Within revTPSS, rutile iron(II) fluoride is found to have a B0 of 101 GPa. In the lab, it shows a bulk modulus of 100 GPa. Within r2SCAN meta-GGA, Sr2Pd6SnB (R-3m) is found to have a B0 of 97 GPa.